Compound & Symmetry & System & Functional & Remark & Magnetic moment [Bohr magnetons per atom] \\
\hline
HfBi & P213 & - & r²SCAN & - & 0.00 \\
monoclinic Ag3F2O2 & C2/m & - & r²SCAN & - & 0.14 \\
Fe4NiPt2Ga & I4/mmm & - & r²SCAN & - & 1.59 \\
cubic Al4FeMn4Ni4Ru3 & P-43m & - & PBEsol & - & 0.99 \\
orthorhombic AgO6Pd3 & Cmmm & - & r²SCAN & - & 0.08 \\
tetragonal CuNi2Rh & I4/mmm & - & r²SCAN & - & 0.57 \\
Sr2VO3 & C2/m & - & HSE06 & - & 0.00 \\
Cs4PaU3O12 & Im-3m & - & r²SCAN+U & - & 0.00 \\
monoclinic Br2CoH4O2 & C2/m & - & HLE16 & - & 0.33 \\
monoclinic Co4Cu5Ni & P2/m & uniaxial strain ε = +1.6% along [100] & r²SCAN & - & 0.79 \\
trigonal S4Se2Ta3 & P3m1 & - & r²SCAN+rVV10 & - & 0.24 \\
tetragonal CoHf5Zn4 & P4/mmm & - & r²SCAN & - & 0.14 \\
body-centered cubic columbium & - & - & vdW-DF3-opt2 & - & 0.00 \\
tetragonal Br2CeLaO2 & P4mm & - & r²SCAN+rVV10 & - & 0.00 \\
tetragonal AuBO4Zn2 & I-42m & - & HSE06 & - & 0.00 \\
AuBO2 & Pnma & - & r²SCAN & - & 0.00 \\
helvite (Be3Mn4O12SSi3) & - & - & revPBE+D3 & D3 may have made this false; in its own antiferromagnetic order & 0.00 \\
orthorhombic O7Pu2Tl3 & Cmmm & - & r²SCAN+rVV10 & - & 0.00 \\
hexagonal CdNi3 & P63/mmc & - & HSE06 & doubtful: the cell isn't fully relaxed & 0.53 \\
hexagonal BCo6Ge2 & P-62m & - & PBEsol & - & 0.60 \\
tetragonal FePd9Ti2 & P4/mmm & under +4.5% shear between [001] and [100] & MS-PBEl & - & 0.38 \\
monoclinic O7Sc2Sn2 & P21/c & - & r²SCAN & - & 0.00 \\
Ti5Al2Sn & I4/mcm & - & r²SCAN & - & 0.26 \\
monoclinic AmCuS2 & P21/c & - & r²SCAN & - & 1.50 \\